- TiFe4Au in F-43m: r2SCAN V/N 13.4 Å³/atom
- HfPtS4 in P-3m1, +1% biaxial strain in the (0001) plane: SevenNet-0+D3(BJ) (machine-learned potential) lowest zone-center optical phonon frequency (negative if imaginary) 30.27 cm^-1
- C₈H₈Cl₂CuNO₂ in P1̄, #2: HSE06 calculated VBM–CBM gap 2.74 eV
- ZrNbSi(010) surface in Pnma, #62, 3.6-Å-thick slab: r2SCAN density of states N(E) averaged over approximately E_F ± 0.2 eV 0.755 states/eV per atom